DFT results

compound  space group  system  method  remark  result
orthorhombic BeSiN2  Pna21  electrons  r²SCAN + spin-orbit coupling  -  Seebeck coefficient (1e+18 cm⁻³ doping, 300 K) -461 uV/K; Seebeck coefficient (1e+19 cm⁻³ doping, 300 K) -267 uV/K; Seebeck coefficient (1e+20 cm⁻³ doping, 300 K) -101 uV/K; Seebeck coefficient (1e+21 cm⁻³ doping, 300 K) -47 uV/K
Zr3Pt4Sb4  I-42m  conduction electrons  r²SCAN + spin-orbit coupling  The undoped crystal's own electrons and holes change the coefficient by 10 μV/K or more up to 10¹⁸ per cm³ at 900 K, and the second set's often at heavier doping and lower temperature too. Those values hang on the gap, and on giving electrons and holes the same relaxation time. HSE06 gives these bands a gap of 1.31 eV  Seebeck coefficient (1e+18 cm⁻³ doping, 300 K) -484 uV/K; Seebeck coefficient (1e+19 cm⁻³ doping, 300 K) -291 uV/K; Seebeck coefficient (1e+20 cm⁻³ doping, 300 K) -141 uV/K; Seebeck coefficient (1e+21 cm⁻³ doping, 300 K) -65 uV/K
BiGaZrO5  C2/c  conduction electrons  HSE06 + spin-orbit coupling  -  Seebeck coefficient (1e+18 cm⁻³ doping, 300 K) -604 uV/K; Seebeck coefficient (1e+19 cm⁻³ doping, 300 K) -407 uV/K; Seebeck coefficient (1e+20 cm⁻³ doping, 300 K) -218 uV/K; Seebeck coefficient (1e+21 cm⁻³ doping, 300 K) -73 uV/K
Ba2TiS4  P21/m  hole-type charge carriers  r²SCAN + spin-orbit coupling  -  Seebeck coefficient (1e+18 cm⁻³ doping, 300 K) 644 uV/K; Seebeck coefficient (1e+19 cm⁻³ doping, 300 K) 446 uV/K; Seebeck coefficient (1e+20 cm⁻³ doping, 300 K) 252 uV/K; Seebeck coefficient (1e+21 cm⁻³ doping, 300 K) 78 uV/K
Ruddlesden–Popper Ba3Zr2O7  -  hole-type charge carriers  r²SCAN + spin-orbit coupling  -  Seebeck coefficient (1e+18 cm⁻³ doping, 300 K) 768 uV/K; Seebeck coefficient (1e+19 cm⁻³ doping, 300 K) 570 uV/K; Seebeck coefficient (1e+20 cm⁻³ doping, 300 K) 374 uV/K; Seebeck coefficient (1e+21 cm⁻³ doping, 300 K) 192 uV/K
CaTi(PO4)2  C2/m  hole-type charge carriers  r²SCAN + spin-orbit coupling  -  Seebeck coefficient (1e+18 cm⁻³ doping, 300 K) 730 uV/K; Seebeck coefficient (1e+19 cm⁻³ doping, 300 K) 531 uV/K; Seebeck coefficient (1e+20 cm⁻³ doping, 300 K) 333 uV/K; Seebeck coefficient (1e+21 cm⁻³ doping, 300 K) 138 uV/K
CaScAlSiO6  C2  hole-type charge carriers  r²SCAN + spin-orbit coupling  The holes are so heavy that they may hop rather than move in bands, which the calculation assumes  Seebeck coefficient (1e+18 cm⁻³ doping, 300 K) 757 uV/K; Seebeck coefficient (1e+19 cm⁻³ doping, 300 K) 558 uV/K; Seebeck coefficient (1e+20 cm⁻³ doping, 300 K) 361 uV/K; Seebeck coefficient (1e+21 cm⁻³ doping, 300 K) 167 uV/K
C15 Laves phase BaPd2  Fd-3m  electrons  HSE06 + spin-orbit coupling  -  Seebeck coefficient (1e+18 cm⁻³ doping, 300 K) -29 uV/K; Seebeck coefficient (1e+19 cm⁻³ doping, 300 K) -29 uV/K; Seebeck coefficient (1e+20 cm⁻³ doping, 300 K) -30 uV/K; Seebeck coefficient (1e+21 cm⁻³ doping, 300 K) -30 uV/K
MgZn3F8  Cm  hole-type charge carriers  r²SCAN + spin-orbit coupling  -  Seebeck coefficient (1e+18 cm⁻³ doping, 300 K) 706 uV/K; Seebeck coefficient (1e+19 cm⁻³ doping, 300 K) 508 uV/K; Seebeck coefficient (1e+20 cm⁻³ doping, 300 K) 309 uV/K; Seebeck coefficient (1e+21 cm⁻³ doping, 300 K) 114 uV/K
ZrPdSi  Pnma  conduction electrons  r²SCAN + spin-orbit coupling  The undoped crystal's own electrons and holes change the coefficient by 10 μV/K or more up to 10²⁰ per cm³ at 300 K, up to 10²¹ at 600 K and up to 10²¹ at 900 K, and the second set's often at heavier doping and lower temperature too. Those values hang on the overlap, and on giving electrons and holes the same relaxation time. HSE06 gives these bands no gap  Seebeck coefficient (1e+18 cm⁻³ doping, 300 K) -13 uV/K; Seebeck coefficient (1e+19 cm⁻³ doping, 300 K) -14 uV/K; Seebeck coefficient (1e+20 cm⁻³ doping, 300 K) -23 uV/K; Seebeck coefficient (1e+21 cm⁻³ doping, 300 K) -40 uV/K
Sr2InAlS5  Cmc21  holes  HSE06 + spin-orbit coupling  -  Seebeck coefficient (1e+18 cm⁻³ doping, 300 K) 669 uV/K; Seebeck coefficient (1e+19 cm⁻³ doping, 300 K) 472 uV/K; Seebeck coefficient (1e+20 cm⁻³ doping, 300 K) 283 uV/K; Seebeck coefficient (1e+21 cm⁻³ doping, 300 K) 122 uV/K
Mg5Se4S  Immm  conduction electrons  HSE06 + spin-orbit coupling  -  Seebeck coefficient (1e+18 cm⁻³ doping, 300 K) -435 uV/K; Seebeck coefficient (1e+19 cm⁻³ doping, 300 K) -242 uV/K; Seebeck coefficient (1e+20 cm⁻³ doping, 300 K) -85 uV/K